r²SCAN run on KAu(SO4)2 (C2/c, #15), (100) slab, O termination above S, O and O, from the bulk band edges finished: valence band maximum below the vacuum level = 9.1 eV
MACE-MPA-0 (machine-learned potential) run on BaCaSnBiO6 (F-43m, #216) finished: E_f = -2.0 eV atom⁻¹
GGA-PBEsol run on ZnSe (P3m1, #156), (0001) biaxial strain, ε = +2% finished: theoretical band gap Eg = 1.1 eV; vs expt.: ZnSe (F-43m): band gap = 2.7 eV (p-type)
r²SCAN run on Tb2OSeF2 (P63/m), at 300 K finished: cubic anharmonic force as a percentage of the harmonic force at classical thermal displacements = 16, percentage contribution of four-phonon processes to the scattering of heat-carrying phonons = 5, Wigner coherence term as a percentage of total κL = 11
the study of a defect (r2SCAN, against HSE06's band edges) run on β-TaON (P21/c, #14), interstitial Ag finished: E_form (mid-gap Fermi level, growth conditions favoring the defect) = 4.97 eV, formation energy of interstitial Ag at mid-gap, referenced to elemental Ag = 4.97 eV
HSE run on SrWO4 (P4/nbm), C on O's site finished: (+1/0) charge transition level above the VBM = 2.60 eV, (+1/0) charge transition level below the CBM = 2.74 eV, (0/-2) charge transition level above the VBM = 4.31 eV, (0/-2) charge transition level below the CBM = 1.03 eV
r²SCAN run on Ba2MgAu3Sn4 (P-4m2) finished: interband imaginary permittivity ε″ at 3 eV = 12, interband imaginary permittivity ε″ at 5 eV = 5.8
r²SCAN run on La3Ru (Pnma, #62) finished: net magnetic moment μ = 0.0 μ_B/atom
r²SCAN run on Pt3Ni (R-3m), (11-20) surface, 6.8 Å film finished: surface energy per unit area = 2.2 J/m²
r2SCAN + spin-orbit coupling run on NiPd4 (I4/mmm, #139) finished: spin-only magnetisation = 0.34 T
r2SCAN+rVV10 run on TlSe-type InGaSe2 finished: 5s-projected electron count per In site in the occupied bands = 1.3, occupied In 5s band centre relative to EF = -4.39 eV, 5p-projected electron count per In site in the occupied bands = 1.5, 4s-projected electron count per Ga site in the occupied bands = 1.0, occupied Ga 4s band centre relative to EF = -7.77 eV, 4p-projected electron count per Ga site in the occupied bands = 1.7
r2SCAN+rVV10 run on MgGeO3 (P21/m) finished: distance to the convex hull = 68 meV atom⁻¹, cohesion energy = 5.23 eV atom⁻¹, theoretical density = 4.06 g/cm3; vs expt.: MgGeO3 (ilmenite, R-3): density = 4.97 g/cm³
r2SCAN+rVV10 run on cubic GaSb(100) on a tetragonal MgSiAs2(101) substrate finished: work of separation = 1.17 J/m², shortest nearest-neighbor distance across the interface = 2.45 angstrom, potential step due to the interface dipole = 0.0365 eV
r²SCAN run on Ce3Ru2In3 (C2/m) finished: free-carrier plasma frequency = 2.13 eV, vF,rms = 2.51 ×10⁵ m/s, λ × ρ0 = 30.0 ×10⁻¹⁶ Ω m², minimum plasma frequency = 1.73 eV, maximum plasma frequency = 2.71 eV, resistivity × MFP along the best axis = 19.8 ×10⁻¹⁶ Ω m²
r²SCAN run on LaCuTa2O7Cl (P4/mmm, #123) finished: Cu NQCC (absolute value) = 52.8 MHz, highest NQR transition frequency for Cu = 26.4 MHz, Ta-site Vzz = -7.19 ×10²¹ V/m², electric field gradient asymmetry η at the tantalum nucleus = 0.00, Ta NQCC (absolute value) = 551 MHz, highest NQR transition frequency for Ta = 118 MHz
SevenNet-l3i5 (machine-learned potential) run on HfZr2N4 (Cm) finished: bulk modulus = 171 GPa
SevenNet-0 (machine-learned potential) run on La3Pd4Hg4 (Immm) finished: shear modulus (VRH average) = 12.47 GPa, modulus of elasticity (Hill average) = 35.48 GPa, polycrystalline Poisson's ratio ν (Hill average) = 0.423, longitudinal wave speed cL in a polycrystal = 2.998 km/s, transverse elastic wave velocity in the polycrystal = 1.094 km/s, θD from the mean sound velocity = 128.5 K
HSE06+D3 run on MgZn4Te4Se (R3m, #160) finished: theoretical smallest valence-to-conduction band separation at the same k-point = 2.44 eV, theoretical density = 5.35 g/cm3, energy relative to the most stable decomposition products = 30 meV atom⁻¹
r²SCAN run on Sc2TiMn3Si3 (Amm2, #38), (140) slab finished: surface energy per unit area = 1.8 J/m²
r2SCAN and r2SCAN+rVV10 run on MgCd3S4 (P-43m, #215) finished: largest ωLO among the polar modes = 369 cm⁻¹
r2SCAN with HSE06 band edges run on Ba4La3F17 (P1, #1), Ba vacancy, Wyckoff position 1a (0.04, 0.63, 0.79) (remark: further charges may be stable) finished: (-1/-2) charge transition level above the VBM = 2.61 eV, (-1/-2) charge transition level below the CBM = 5.66 eV
HSE06 + spin-orbit coupling run on ZnAl2SeS3 (P1, #1), hole carriers finished: Seebeck coefficient at 900 K and a carrier concentration of 1e+18 cm⁻³ = 785 μV K⁻¹, Seebeck coefficient at 900 K and a carrier concentration of 1e+19 cm⁻³ = 587 μV K⁻¹, Seebeck coefficient at 900 K and a carrier concentration of 1e+20 cm⁻³ = 389 μV K⁻¹, Seebeck coefficient at 900 K and a carrier concentration of 1e+21 cm⁻³ = 196 μV K⁻¹
HSE run on BaPb(BO3)2 (R-3) finished: volume per atom = 14 Å³/atom
r2SCAN with HSE06 band edges run on zinc-blende GaAs (F-43m, #216), Hf-for-Ga substitution finished: (+1/0) charge transition level above the VBM = 1.25 eV, (+1/0) charge transition level below the CBM = 0.10 eV